compound, space group, theory, result
YCuMg3S5, C2/m, r2SCAN, volume of the conventional unit cell (40 atoms) 723.2 Å³; volume per atom 18.08 Å³
Sc5RhAg4, P4/mmm, r2SCAN, unit cell volume 191.9 Å³; number of formula units Z 1
rock-salt TiB, Fm-3m, PW91, conventional cell volume 93.04 Å³; number of formula units Z 4
MnNb4Te4, Ibam, r2SCAN+rVV10, volume of the unit cell 949.3 Å³; number of atoms in the cell 36
BiLaO3, R3c, PBE, "cell volume V (hexagonal axes, Z = 6) 528.2 Å³"
CaMg, Pm-3m, r2SCAN, cell volume V 62.40 Å³; number of formula units Z 1
HfTiC, Cmmm, PBE, unit cell volume (12 atoms) 177.5 Å³
ZnAl2O4 spinel, -, PBEsol, conventional cell volume 533.9 Å³; number of formula units Z 8
Ca2GeS3, P-3m1, PBEsol, cell volume 129.2 Å³; number of atoms in the cell 6; volume per atom 21.53 Å³
Mg2CdZnTe4, Cm, r2SCAN, unit-cell volume 523.4 Å³; number of formula units Z 2
Cs2PdBi2, Cmcm, r2SCAN+D3(BJ), unit cell volume 805.1 Å³; number of formula units Z 4
Cs2HgSiTe4, I-42m, r2SCAN+rVV10, volume of the conventional unit cell (16 atoms) 602.4 Å³; volume per atom 37.65 Å³
YCuSSe, P3m1, r2SCAN, unit cell volume 87.26 Å³; number of formula units Z 1
Co4InP, P-6m2, SevenNet-0 (machine-learned potential), unit cell volume 72.76 Å³; number of atoms in the cell 6
Ca4MgTe4S, Immm, HSE06, unit cell volume 590.0 Å³; number of atoms in the cell 20; volume per atom 29.50 Å³
ordered Cs1.5Rb0.5PtCl6, P-4m2, PET-MAD-S 1.6 (machine-learned potential), cell volume 540.4 Å³; number of atoms in the cell 18